Simulation summary

At the r2SCAN level, a (100)-oriented A15 Nb3Ga surface (top layer a half layer of Nb, then Nb2Ga) shows a shift of the outer Nb atoms toward the vacuum, relative to the slab midplane of -0.11 angstrom.
According to r2SCAN+U, a (10-1)-oriented Cu2CoB2O6 surface (P21/c) (top layer O, then 2 Cu and 2 O) has a shift of the outer O atoms toward the vacuum, relative to the slab midplane of -0.36 angstrom.
According to r2SCAN, a (101)-oriented Y2AlGe3 surface (Pnma) (top layer Y, then Y and Ge) has a shift of the outer Y atoms toward the vacuum, relative to the slab midplane of -0.33 angstrom.
At the r2SCAN level, a (111)-oriented Ru2MnSn surface (Fm-3m) (top layer a half layer of Mn, then Ru) shows a shift of the outer Mn atoms toward the vacuum, relative to the slab midplane of -0.19 angstrom.
According to r2SCAN+rVV10, a (010)-oriented Rb2SiAs2 surface (Ibam) (top layer Rb, then As) has a shift of the outer Rb atoms toward the vacuum, relative to the slab midplane of 0.03 angstrom.
At the r2SCAN level, a (100)-oriented La8Nb7O22 surface (Ccc2) (top layer 4 O, then 4 La) shows a shift of the outer O atoms toward the vacuum, relative to the slab midplane of -0.08 angstrom.
According to r2SCAN, a (10-10)-oriented NiAs-type vanadium monophosphide surface (P63/mmc) (top layer P, then 2 V) has a shift of the outer P atoms toward the vacuum, relative to the slab midplane of 0.01 angstrom.
At the r2SCAN level, a (10-11)-oriented YCo12B6 surface (R-3m) (top layer a half layer of Y, then 2 Co) shows a shift of the outer Y atoms toward the vacuum, relative to the slab midplane of -0.38 angstrom.
At the r2SCAN level, a (100)-oriented sulvanite copper niobium sulfide surface (P-43m) (top layer a half layer of Cu, then 2 S) shows a shift of the outer Cu atoms toward the vacuum, relative to the slab midplane of -0.28 angstrom.
At the r2SCAN level, a (111)-oriented Ba3Ga2N4 surface (Pnna) (top layer Ba, then Ga and N) shows a shift of the outer Ba atoms toward the vacuum, relative to the slab midplane of -0.07 angstrom.
At the r2SCAN level, a (100)-oriented NdYbS3 surface (Cmcm) (top layer NdYbS3, then NdYbS3) shows a shift of the outer Nd atoms toward the vacuum, relative to the slab midplane of -0.23 angstrom and a shift of the outer Yb atoms toward the vacuum, relative to the slab midplane of -0.23 angstrom.
According to r2SCAN, a (51-1)-oriented Mg8AgZn2 surface (C2/m) (top layer Zn, then 2 Mg) has a shift of the outer Zn atoms toward the vacuum, relative to the slab midplane of -0.41 angstrom.
At the r2SCAN+U level, the (110) surface of NaCaMn2(HPO4)2(PO4) (C2/c) (ending in O over NaMnO) shows a shift of the outer O atoms toward the vacuum, relative to the slab midplane of -0.23 angstrom.
At the r2SCAN level, a (103)-oriented LaRh5Si2 surface (Immm) (top layer Si, then 2 Rh) shows a shift of the outer Si atoms toward the vacuum, relative to the slab midplane of -0.17 angstrom.
According to r2SCAN, a (001)-oriented V3Au2 surface (I4/mmm) (top layer Au, then V) has a shift of the outer Au atoms toward the vacuum, relative to the slab midplane of 0.01 angstrom.
At the r2SCAN level, a (111)-oriented B32 LiZn surface (top layer Li, then Zn) shows a shift of the outer Li atoms toward the vacuum, relative to the slab midplane of 0.09 angstrom.
At the r2SCAN level, the (111) surface of HP2-SiS2 (P21/c) (ending in S over Si and 4 S) shows a shift of the outer S atoms toward the vacuum, relative to the slab midplane of 0.23 angstrom.
According to r2SCAN, a (100)-oriented Y5Al surface (P4/mmm) (top layer a half layer of Y, then Y2Al) has a shift of the outer Y atoms toward the vacuum, relative to the slab midplane of -0.15 angstrom.
At the r2SCAN level, a (110)-oriented γ-Cu3Sn surface (top layer Cu3Sn, then Cu3Sn) shows a shift of the outer Cu atoms toward the vacuum, relative to the slab midplane of -0.22 angstrom and a shift of the outer Sn atoms toward the vacuum, relative to the slab midplane of 0.52 angstrom.
According to r2SCAN+rVV10, a (0001)-oriented TlGdTe2 surface (R-3m) (top layer a half layer of Tl, then Te) has a shift of the outer Tl atoms toward the vacuum, relative to the slab midplane of -0.38 angstrom.
According to r2SCAN, the (110) surface of YCr4Al8 (I4/mmm) (ending in half a plane of Cr over 2 Al) has a shift of the outer Cr atoms toward the vacuum, relative to the slab midplane of -0.11 angstrom.
At the r2SCAN+rVV10 level, the (001) surface of tribarium diphosphide (Ba3P2) (I-42d) (top layer 2 Ba, then 2 P) shows a shift of the outer Ba atoms toward the vacuum, relative to the slab midplane of -0.19 angstrom.
According to r2SCAN, a (100)-oriented cubic Laves phase lanthanum dialuminide surface (Fd-3m) (top layer a half layer of La, then 2 Al) has a shift of the outer La atoms toward the vacuum, relative to the slab midplane of -0.04 angstrom.
According to r2SCAN+rVV10, the (011) surface of K2OsCOBr5 (Pnma) (ending in O over KBr) has a shift of the outer O atoms toward the vacuum, relative to the slab midplane of 0.33 angstrom.
According to r2SCAN+rVV10, a (10-1)-oriented HgAs2 surface (C2/m) (top layer a half layer of Hg, then As) has a shift of the outer Hg atoms toward the vacuum, relative to the slab midplane of -0.07 angstrom.
According to r2SCAN+rVV10, the (110) surface of KAgSe (P4/nmm) (ending in half a plane of Ag over KSe) has a shift of the outer Ag atoms toward the vacuum, relative to the slab midplane of -0.84 angstrom.
At the r2SCAN level, a (0001)-oriented calcite calcium carbonate surface (top layer a half layer of Ca, then CO3) shows a shift of the outer Ca atoms toward the vacuum, relative to the slab midplane of -0.24 angstrom.
At the r2SCAN level, a (10-10)-oriented CaZnGe surface (P63/mmc) (top layer a half layer of Ca, then ZnGe) shows a shift of the outer Ca atoms toward the vacuum, relative to the slab midplane of -0.07 angstrom.
At the r2SCAN level, a (211)-oriented caesium-I surface (top layer a half layer of Cs, then Cs) shows a shift of the outer Cs atoms toward the vacuum, relative to the slab midplane of -0.09 angstrom.
At the r2SCAN level, a (101)-oriented ThNi2B2C surface (I4/mmm) (top layer a half layer of Th, then Ni) shows a shift of the outer Th atoms toward the vacuum, relative to the slab midplane of -0.26 angstrom.
At the r2SCAN+rVV10 level, the (10-10) surface of CaAgBi (P63mc) (ending in half a plane of Ca over AgBi) shows a shift of the outer Ca atoms toward the vacuum, relative to the slab midplane of -0.52 angstrom.
According to r2SCAN+rVV10, a (100)-oriented K2PdAs2 surface (Cmcm) (top layer As, then K2Pd) has a shift of the outer As atoms toward the vacuum, relative to the slab midplane of -0.10 angstrom.